First-principles data

Task: estimate the r2SCAN with HSE06 band edges result for Si on Cu's site in Cu2SiSe3 (space group Cc) (site 4a at 0.01 0.25 0.5) (remark: further charges may be stable).
Answer: zero phonon line (hole capture at charge -1) 0.81 eV, relaxation energy (hole capture at charge -1) 0.10 eV, emission peak if radiative (hole capture at charge -1) 0.71 eV and emission width at 300 K (hole capture at charge -1) 0.18 eV

Task: estimate the r2SCAN with HSE06 band edges result for a Tm interstitial in RbTmO2 (space group No. 166) (remark: further charges may be stable).
Answer: zero phonon line (hole capture at charge +1) 3.17 eV, relaxation energy (hole capture at charge +1) 0.53 eV, mean phonon energy (hole capture at charge +1) 60 meV and emission peak if radiative (hole capture at charge +1) 2.64 eV

Q: What does r2SCAN with HSE06 band edges give for substitutional Zr on the Sc site in orthorhombic perovskite yttrium scandate (remark: further charges may be stable)?
A: The zero phonon line (hole capture at charge -2) is 5.28 eV, the relaxation energy (hole capture at charge -2) is 0.62 eV, the mean phonon energy (hole capture at charge -2) is 69 meV, the emission peak if radiative (hole capture at charge -2) is 4.66 eV and the emission width at 300 K (hole capture at charge -2) is 0.52 eV.

Task: estimate the r2SCAN with HSE06 band edges result for Ge on Sn's site in Sn3GeO8 (space group Immm) (site 4f at 0.25 0.5 0).
Answer: zero phonon line (electron capture at charge +1) 2.36 eV, relaxation energy (electron capture at charge +1) 1.07 eV, mean phonon energy (electron capture at charge +1) 56 meV, lower bound on the Huang Rhys factor (electron capture at charge +1) 19.1, classical barrier to nonradiative capture (electron capture at charge +1) 0.38 eV and emission peak if radiative (electron capture at charge +1) 1.28 eV

Q: What does r2SCAN with HSE06 band edges give for a F vacancy defect in rhodium trifluoride (space group No. 167)?
A: The zero phonon line (hole capture at charge -1) is 1.95 eV, the relaxation energy (hole capture at charge -1) is 0.32 eV, the mean phonon energy (hole capture at charge -1) is 17 meV, the lower bound on the Huang Rhys factor (hole capture at charge -1) is 18.6, the classical barrier to nonradiative capture (hole capture at charge -1) is 2.04 eV and the emission peak if radiative (hole capture at charge -1) is 1.62 eV.

Task: estimate the HSE06 result for substitutional K on the B site in h-boron nitride (space group No. 194) (remark: further charges may be stable).
Answer: zero phonon line (electron capture at charge 0) 3.27 eV, relaxation energy (electron capture at charge 0) 1.05 eV, mean phonon energy (electron capture at charge 0) 80 meV, classical barrier to nonradiative capture (electron capture at charge 0) 1.18 eV, emission peak if radiative (electron capture at charge 0) 2.22 eV and emission width at 300 K (electron capture at charge 0) 0.71 eV

Q: What does r2SCAN+rVV10 with HSE06 band edges give for a Te vacancy defect in indium monotelluride (space group No. 166)?
A: The zero phonon line (hole capture at charge -1) is 0.49 eV, the relaxation energy (hole capture at charge -1) is 0.32 eV, the mean phonon energy (hole capture at charge -1) is 9 meV, the lower bound on the Huang Rhys factor (hole capture at charge -1) is 36.3 and the classical barrier to nonradiative capture (hole capture at charge -1) is 0.02 eV.

Q: What does r2SCAN with HSE06 band edges give for substitutional Mg on the Y site in yttrium oxyfluoride (space group No. 62) (remark: further charges may be stable)?
A: The zero phonon line (electron capture at charge 0) is 5.23 eV, the relaxation energy (electron capture at charge 0) is 1.56 eV, the mean phonon energy (electron capture at charge 0) is 55 meV, the lower bound on the Huang Rhys factor (electron capture at charge 0) is 28.5, the classical barrier to nonradiative capture (electron capture at charge 0) is 2.15 eV and the emission peak if radiative (electron capture at charge 0) is 3.66 eV.

Q: What does r2SCAN with HSE06 band edges give for substitutional Zr on the Y site in Rb2TbYO4 (space group No. 164) (remark: further charges may be stable)?
A: The zero phonon line (hole capture at charge 0) is 4.45 eV, the relaxation energy (hole capture at charge 0) is 1.06 eV, the mean phonon energy (hole capture at charge 0) is 58 meV, the lower bound on the Huang Rhys factor (hole capture at charge 0) is 18.3, the classical barrier to nonradiative capture (hole capture at charge 0) is 2.71 eV and the emission peak if radiative (hole capture at charge 0) is 3.39 eV.

Task: estimate the r2SCAN with HSE06 band edges result for an O vacancy defect in CdZn3O4 (space group No. 31) (site 2a at 0 0.8 0.13) (remark: further charges may be stable).
Answer: zero phonon line (hole capture at charge 0) 1.25 eV, relaxation energy (hole capture at charge 0) 0.63 eV, mean phonon energy (hole capture at charge 0) 26 meV, lower bound on the Huang Rhys factor (hole capture at charge 0) 23.9, classical barrier to nonradiative capture (hole capture at charge 0) 0.15 eV and emission peak if radiative (hole capture at charge 0) 0.62 eV

Q: What does r2SCAN with HSE06 band edges give for Cl on O's site in CrVO4-type InPO4 (space group Cmcm) (site 8f at 0 0.25 0.06)?
A: The zero phonon line (hole capture at charge 0) is 3.85 eV, the relaxation energy (hole capture at charge 0) is 1.41 eV, the mean phonon energy (hole capture at charge 0) is 66 meV, the lower bound on the Huang Rhys factor (hole capture at charge 0) is 21.4, the classical barrier to nonradiative capture (hole capture at charge 0) is 1.06 eV and the emission peak if radiative (hole capture at charge 0) is 2.44 eV.

Task: estimate the r2SCAN with HSE06 band edges result for substitutional O on the P site in boron subphosphide (space group No. 166).
Answer: zero phonon line (hole capture at charge -1) 2.24 eV, relaxation energy (hole capture at charge -1) 0.27 eV, mean phonon energy (hole capture at charge -1) 64 meV, lower bound on the Huang Rhys factor (hole capture at charge -1) 4.2, classical barrier to nonradiative capture (hole capture at charge -1) 3.65 eV and emission peak if radiative (hole capture at charge -1) 1.97 eV

Task: estimate the DD-RSH-CAM result for substitutional Cr on the Al site in α-aluminum oxide (remark: further charges may be stable).
Answer: zero phonon line (hole capture at charge -1) 6.81 eV, relaxation energy (hole capture at charge -1) 1.68 eV, mean phonon energy (hole capture at charge -1) 84 meV, lower bound on the Huang Rhys factor (hole capture at charge -1) 20.0, classical barrier to nonradiative capture (hole capture at charge -1) 3.90 eV and emission peak if radiative (hole capture at charge -1) 5.12 eV

Q: What does r2SCAN with HSE06 band edges give for substitutional Co on the In site in In3AlO6 (space group No. 148) (remark: further charges may be stable)?
A: The zero phonon line (hole capture at charge -1) is 2.42 eV, the relaxation energy (hole capture at charge -1) is 0.81 eV, the mean phonon energy (hole capture at charge -1) is 59 meV, the lower bound on the Huang Rhys factor (hole capture at charge -1) is 13.7, the classical barrier to nonradiative capture (hole capture at charge -1) is 0.80 eV and the emission peak if radiative (hole capture at charge -1) is 1.61 eV.

Q: What does r2SCAN+rVV10 with HSE06 band edges give for substitutional Ta on the Mo site in α-molybdenum(VI) oxide (remark: further charges may be stable)?
A: The zero phonon line (electron capture at charge 0) is 1.87 eV, the relaxation energy (electron capture at charge 0) is 1.02 eV, the mean phonon energy (electron capture at charge 0) is 68 meV, the lower bound on the Huang Rhys factor (electron capture at charge 0) is 14.9, the classical barrier to nonradiative capture (electron capture at charge 0) is 0.18 eV and the emission peak if radiative (electron capture at charge 0) is 0.85 eV.

Q: What does r2SCAN+rVV10 with HSE06 band edges give for a Se vacancy defect in SrLaAgSe2S (space group No. 63) (remark: further charges may be stable)?
A: The zero phonon line (electron capture at charge +2) is 1.33 eV, the relaxation energy (electron capture at charge +2) is 0.66 eV, the mean phonon energy (electron capture at charge +2) is 14 meV, the lower bound on the Huang Rhys factor (electron capture at charge +2) is 48.3, the classical barrier to nonradiative capture (electron capture at charge +2) is 0.17 eV and the emission peak if radiative (electron capture at charge +2) is 0.67 eV.

Task: estimate the r2SCAN with HSE06 band edges result for O vacancy in AgInW2O8 (space group P2/c) (site 4g at 0.15 0.13 0.62).
Answer: zero phonon line (hole capture at charge +1) 1.92 eV, relaxation energy (hole capture at charge +1) 0.90 eV, mean phonon energy (hole capture at charge +1) 66 meV, lower bound on the Huang Rhys factor (hole capture at charge +1) 13.6, classical barrier to nonradiative capture (hole capture at charge +1) 0.29 eV and emission peak if radiative (hole capture at charge +1) 1.03 eV

Q: What does r2SCAN with HSE06 band edges give for Mo vacancy in LiInMo3O8 (space group P3m1)?
A: The zero phonon line (hole capture at charge -1) is 1.58 eV, the relaxation energy (hole capture at charge -1) is 0.56 eV, the mean phonon energy (hole capture at charge -1) is 52 meV, the lower bound on the Huang Rhys factor (hole capture at charge -1) is 10.7, the classical barrier to nonradiative capture (hole capture at charge -1) is 0.47 eV and the emission peak if radiative (hole capture at charge -1) is 1.02 eV.

Q: What does r2SCAN+rVV10 with HSE06 band edges give for a H interstitial in Ag2GeTe2S (space group No. 36)?
A: The zero phonon line (hole capture at charge 0) is 0.43 eV and the classical barrier to nonradiative capture (hole capture at charge 0) is 0.01 eV.

Q: What does r2SCAN with HSE06 band edges give for N on O's site in bridgmanite (MgSiO3) (space group Pnma) (site 8d at 0.2 0.55 0.7)?
A: The zero phonon line (electron capture at charge 0) is 5.08 eV.

Task: estimate the r2SCAN with HSE06 band edges result for a Sc interstitial in CaSc2S4 (space group No. 62) (remark: further charges may be stable).
Answer: zero phonon line (hole capture at charge +2) 1.53 eV, relaxation energy (hole capture at charge +2) 0.34 eV, mean phonon energy (hole capture at charge +2) 40 meV, lower bound on the Huang Rhys factor (hole capture at charge +2) 8.5, classical barrier to nonradiative capture (hole capture at charge +2) 1.04 eV and emission peak if radiative (hole capture at charge +2) 1.19 eV

Task: estimate the r2SCAN with HSE06 band edges result for a Ni interstitial in Ca4NiO6 (space group No. 167) (remark: further charges may be stable).
Answer: zero phonon line (hole capture at charge +1) 1.55 eV, relaxation energy (hole capture at charge +1) 0.63 eV, mean phonon energy (hole capture at charge +1) 54 meV, emission peak if radiative (hole capture at charge +1) 0.92 eV and emission width at 300 K (hole capture at charge +1) 0.49 eV

Q: What does DD-RSH-CAM give for substitutional S on the O site in C-type lanthana (remark: further charges may be stable)?
A: The zero phonon line (hole capture at charge -1) is 5.46 eV, the relaxation energy (hole capture at charge -1) is 0.90 eV, the mean phonon energy (hole capture at charge -1) is 47 meV, the lower bound on the Huang Rhys factor (hole capture at charge -1) is 19.2, the classical barrier to nonradiative capture (hole capture at charge -1) is 5.74 eV and the emission peak if radiative (hole capture at charge -1) is 4.55 eV.

Q: What does r2SCAN with HSE06 band edges give for Nb on Ta's site in Li8TaNb7O24 (space group R3) (remark: further charges may be stable)?
A: The zero phonon line (electron capture at charge +4) is 4.04 eV, the relaxation energy (electron capture at charge +4) is 3.11 eV, the mean phonon energy (electron capture at charge +4) is 25 meV, the lower bound on the Huang Rhys factor (electron capture at charge +4) is 124.7 and the classical barrier to nonradiative capture (electron capture at charge +4) is 0.07 eV.

Q: What does r2SCAN with HSE06 band edges give for an As interstitial in chalcopyrite BeGeAs2?
A: The zero phonon line (hole capture at charge -1) is 0.66 eV, the relaxation energy (hole capture at charge -1) is 0.19 eV, the mean phonon energy (hole capture at charge -1) is 25 meV, the lower bound on the Huang Rhys factor (hole capture at charge -1) is 7.5, the classical barrier to nonradiative capture (hole capture at charge -1) is 0.29 eV and the emission peak if radiative (hole capture at charge -1) is 0.47 eV.

Q: What does r2SCAN with HSE06 band edges give for O vacancy in CaB4O7 (space group Pmn21) (site 2a at 0 0.78 0.6)?
A: The zero phonon line (hole capture at charge +1) is 4.34 eV, the relaxation energy (hole capture at charge +1) is 2.41 eV, the mean phonon energy (hole capture at charge +1) is 101 meV, the lower bound on the Huang Rhys factor (hole capture at charge +1) is 23.8, the classical barrier to nonradiative capture (hole capture at charge +1) is 0.39 eV and the emission peak if radiative (hole capture at charge +1) is 1.93 eV.

Task: estimate the r2SCAN with HSE06 band edges result for an O vacancy defect in Ca2ZrO4 (space group No. 55) (site 4g at 0.23 0.04 0) (remark: further charges may be stable).
Answer: zero phonon line (hole capture at charge +1) 3.19 eV, mean phonon energy (hole capture at charge +1) 51 meV and emission peak if radiative (hole capture at charge +1) 2.02 eV

Q: What does r2SCAN with HSE06 band edges give for O on P's site in BeZnSi2P4 (space group I-4)?
A: The zero phonon line (hole capture at charge 0) is 1.39 eV, the relaxation energy (hole capture at charge 0) is 1.07 eV, the mean phonon energy (hole capture at charge 0) is 23 meV, the lower bound on the Huang Rhys factor (hole capture at charge 0) is 46.4 and the classical barrier to nonradiative capture (hole capture at charge 0) is 0.02 eV.

Task: estimate the r2SCAN with HSE06 band edges result for an O vacancy defect in inverse spinel magnesium orthostannate (space group No. 74) (site 8h at 0 0.02 0.24) (remark: further charges may be stable).
Answer: zero phonon line (hole capture at charge +1) 2.45 eV, relaxation energy (hole capture at charge +1) 1.33 eV, mean phonon energy (hole capture at charge +1) 48 meV, lower bound on the Huang Rhys factor (hole capture at charge +1) 27.6, classical barrier to nonradiative capture (hole capture at charge +1) 0.24 eV and emission peak if radiative (hole capture at charge +1) 1.12 eV

Task: estimate the r2SCAN with HSE06 band edges result for substitutional Cl on the O site in Li2(OH)I (space group No. 62).
Answer: zero phonon line (electron capture at charge 0) 2.75 eV and relaxation energy (electron capture at charge 0) 2.12 eV

Task: estimate the r2SCAN with HSE06 band edges result for a Cd vacancy defect in K2CdO2 (space group No. 60).
Answer: zero phonon line (electron capture at charge -1) 0.88 eV, relaxation energy (electron capture at charge -1) 0.68 eV, mean phonon energy (electron capture at charge -1) 41 meV and classical barrier to nonradiative capture (electron capture at charge -1) 0.01 eV

Task: estimate the r2SCAN with HSE06 band edges result for substitutional F on the O site in HfZr3O8 (space group No. 1) (site 1a at 0.34 0.36 0.4).
Answer: zero phonon line (hole capture at charge 0) 4.93 eV, relaxation energy (hole capture at charge 0) 0.78 eV, mean phonon energy (hole capture at charge 0) 70 meV, lower bound on the Huang Rhys factor (hole capture at charge 0) 11.2, classical barrier to nonradiative capture (hole capture at charge 0) 5.49 eV and emission peak if radiative (hole capture at charge 0) 4.15 eV